Computed values

| Crystal | Space group | Case | Functional | Remark | ΔEf [eV/atom] | lab value |
|---|---|---|---|---|---|---|
| VWAl | I4mm | - | DFT-HSE06 | doubtful: it includes the strain energy of another functional's geometry | -0.19 | - |
| chalcopyrite SnCdP2 | I-42d | - | rev-vdW-DF2 | - | -0.09 | formation enthalpy -89.8 kJ/mol |
| Cu2ScCaSi2 | P-3m1 | - | DFT-r2SCAN | - | -0.58 | - |
| Zn2Cu3Ca4As5 | P6_3/mmc | - | DFT-r2SCAN | - | -0.90 | - |
| PtAu5Zn8 | I-4 | - | DFT-r2SCAN | - | -0.21 | - |
| TiTe2 | P6_3mc | - | r2SCAN+rVV10 | - | -0.82 | TiTe2 (P-3m1): formation enthalpy -50.9 kcal/mol, or -0.736 eV/atom |
| Hg3Mg4S6Se | R3m | - | DFT-r2SCAN | - | -1.00 | - |
| Pd6La2P3 | P-62m | - | DFT-r2SCAN | - | -1.00 | - |
| pyrite-type OsS2 | Pa-3 | - | vdW-DF2 | - | -0.33 | formation enthalpy -35.3 kcal/mol (298 K) |
| MnIr0.5Pd0.5 | P4/mmm | random alloy | DFT-r2SCAN | - | -0.46 | - |
| CoLiAsO4 | Pnma | - | r2SCAN+U | - | -1.71 | - |
| Ti2HfTe6 | P-31m | - | HSE06+D3(BJ) | - | -0.87 | - |